DFT results

- TiFeMo (Imma): PET-OMat-S (machine-learned potential) lowest optical-branch frequency at the BZ center (negative for an imaginary mode) 94.58 cm-1
- ordered Al0.5In0.5VO4 (C2/m, no. 12): DFT-PBEsol (remark: doubtful) electron band mass 4.42 m_e
- ZrCe2BaN4 (Cmmm, no. 65): DFT-r2SCAN (remark: the magnetic order is undecided) magnetic moment per atom 0.2 μB per atom
- Be2Zn2MgTe5 (C2, no. 5): DFT-r2SCAN volume per atom 27 Å³ per atom
- SiOS (I-43m, no. 217): DFT-r2SCAN heat of formation -1.8 eV/atom
- AgCd2AlS4 (Pmn21): G₀W₀@r²SCAN (with r²SCAN's spin-orbit coupling added) theoretical spin-orbit-corrected G0W0 minimum direct gap 2.91 eV, theoretical difference between the direct and fundamental band gaps (G0W0+SOC) 0.00 eV
- florenskyite (FeTiP): DFT-r2SCAN magnetic moment per atom 0.0 μB per atom
- Ga2In2Ag (Ibam, no. 72): DFT-r2SCAN mean Ag Bader volume 20.0 Å³, mean In Bader volume 24.2 Å³, mean Ga Bader volume 21.1 Å³
- InAgTe2 (R3m, no. 160): PET-OMat-S (machine-learned potential) lowest optical-branch frequency at the BZ center (negative for an imaginary mode) 23.20 cm-1
- WC-type MoN (P-6m2, no. 187), +2.4% shear strain between [11-20] and [0001]: DFT-PBEsol lowest optical-branch frequency at the BZ center (negative for an imaginary mode) 475.4 cm-1
- MoO3-II, C replacing O, site 2e at 0.23 0.25 0.45: r²SCAN+rVV10 with HSE06 band edges (4+/3+) transition level above the valence band 1.46 eV, (4+/3+) transition level below the conduction band 1.82 eV
- Si5CGe4 (Cm, no. 8), Al replacing Si (site 4 of 5), 1 in 20: DFT-HSE06 near-Fermi-level density of states (DOS, window half-width ≈ 0.4 eV) 0.088 states/eV per atom
- Fe2Rh4Ir3 (C2/m): DFT-r2SCAN Fe 3d projected DOS at the Fermi level (states/eV per Fe atom) 0.55, Rh 4d projected DOS at the Fermi level (states/eV per Rh atom) 0.77, Ir 5d projected DOS at the Fermi level (states/eV per Ir atom) 0.82
- Ag4HgGe2O7 (Cc): MACE-MPA-0+D3(BJ) (machine-learned potential) lowest optical-branch frequency at the BZ center (negative for an imaginary mode) 21.39 cm-1
- SrPdCuGe2 (I-4m2), at 8 GPa: PET-OMAD-S (machine-learned potential) volume per atom 17 Å³ per atom
- YSc3Sb4 (Cmmm): r²SCAN+rVV10 elastic constant C44 28.2 GPa, elastic constant C55 70.7 GPa, elastic constant C66 28.6 GPa
- HfNbAlC (P-3m1): DFT-r2SCAN heat of formation -0.7 eV/atom
- In4ZnPd2 (R-3m, no. 166): DFT-r2SCAN width of the hyperbolic region 0.00 eV, average interband ε₂ between 800 and 2500 nm 37
- In2Ga3P3S3 (Pmm2), at 600 K: DFT-r2SCAN κL 3.0 W/m·K, monoisotopic lattice thermal conductivity 3.0 W/m·K, lattice thermal conductivity κL for 100 nm grains 2.3 W/m·K, lattice heat diffusivity 1.7 mm²/s, ρc_v 1.73 MJ/(m³ K), Cv-weighted anharmonic phonon linewidth as % of frequency 3.5
- α-Al2O3, complex formed by Ge replacing Al and Mg replacing Al: DFT-HSE06 (remark: some electrons of Ge_Al–Mg_Al(-3) may be the host's own) (2−/3−) triple acceptor level above the valence band 8.07 eV, (2−/3−) triple acceptor level below the conduction band 0.03 eV
- crystalline Mo3Pd/HfSiO4, with 2 O/nm² at the interface: DFT-r2SCAN (remark: a learned potential made the glass) separated-electrode WF 4.745 eV, work of separation with slabs frozen at the interface geometry 1.502 J/m²
- AcLa2Rb3Se6 (C2/m, no. 12): r²SCAN+rVV10 shifted to the HSE06 gap threshold energy for direct absorption of 1 per micrometer 3.39 eV, theoretical absorption onset relative to the band gap 0.30 eV, threshold energy for direct absorption of 10 per micrometer 3.51 eV, direct absorption coefficient at 589 nm 0.00 per μm, ideal PCE at 0.5 μm absorber thickness (direct transitions only) 1.6 %
- Fm-3m Ag(100) on I4/mcm Ba3TiS5(001), fit 2: r²SCAN+rVV10 minimum interfacial distance 2.59 Å, interfacial dipole energy 0.627 eV
- PbMgEu (Pnma, no. 62): DFT-r2SCAN ħω_p 1.39 eV, RMS Fermi velocity 2.88 ×10⁵ m/s, product of resistivity and mean free path 77.6 ×10⁻¹⁶ Ω m², lowest free-carrier plasma energy 1.19 eV, largest intraband plasma frequency 1.52 eV, ρλ product along the best axis 66.3 ×10⁻¹⁶ Ω m²
- P63/mmc Ti(10-10) on C2/m Ga2O3(100): r²SCAN+rVV10 (remark: this method failed a lab check: work of separation) work of separation 2.19 J/m²
- Pd2YGeSi (I4mm, no. 107): DFT-r2SCAN (remark: metallic, and in good metals electrons carry most of the heat) K/μ 2.64, longitudinal acoustic velocity 5.12 km/s, shear sound velocity 2.57 km/s, mean sound velocity vm 2.88 km/s, Debye temperature 330 K, theoretical minimum κL 0.84 W/m·K
- Ga2AuPt4La (R-3m, no. 166), on the lattice of LaPt4CuGa2: DFT-r2SCAN mean distance to the closest neighbouring atom 2.636 Å, Au-site bond length averaged over the 8 nearest neighbours 2.721 Å
- Ga2SrP2 (R-3m, no. 166), p-type transport: r²SCAN+SOC (remark: The undoped crystal's own electrons and holes change the coefficient by 10 μV/K or more up to 10¹⁸ per cm³ at 600 K and up to 10¹⁹ at 900 K, and the second set's often at heavier doping and lower temperature too. Those values hang on the gap, and on giving electrons and holes the same relaxation time. r2SCAN usually makes a gap too narrow. HSE06 gives these bands a gap of 0.56 eV) (S²σ/τ)_max at T = 300 K 2.2 ×10¹⁰ W/(m K² s), (S²σ/τ)_max at T = 600 K 6.0 ×10¹⁰ W/(m K² s), (S²σ/τ)_max at T = 900 K 11 ×10¹⁰ W/(m K² s)
- Al2Rb2Si3O10 (Fdd2, no. 43): DFT-r2SCAN c-axis hole effective mass 2.1 m_e, hole effective mass along the b axis 8.3 m_e, effective mass of holes in the a direction 9.2 m_e
- MgSnAt4 (C2/m): vdW-DF-cx (remark: doubtful: it includes the strain energy of another functional's geometry) heat of formation -0.8 eV/atom
- Ir2VNb (P4/mmm, no. 123): r²SCAN+SOC m_orb(V) for M ∥ c 0.020 Bohr magnetons, orbital magnetic moment of vanadium with spins along the b axis 0.009 Bohr magnetons
- NbLiO2F2 (P21/c, no. 14): DFT-r2SCAN volume per atom 11 Å³ per atom